formula  symmetry  method  result
Ba2TiSnO6  P4/mmm  GGA-PBEsol  conventional cell volume 134.0 Å³; number of atoms in the cell 10
monoclinic Bi3S5  P21/m, no. 11  r²SCAN+rVV10  cell volume (64 atoms) 1566 Å³; volume per atom 24.47 Å³
Tl2O  P-3m1  r²SCAN+rVV10  cell volume 68.31 Å³; number of formula units Z 1
trigonal AlAsGaN  P3m1, no. 156  LDA  unit cell volume 64.96 Å³; number of formula units Z 1